First-principles data

Crystal & Space group & Method & Reflection dip wavelength λ_dip [nm] & R at the reflectance dip [%] \\
\hline
orthorhombic BaSnBi & No. 71 & r2SCAN+rVV10 & 620 & 40 \\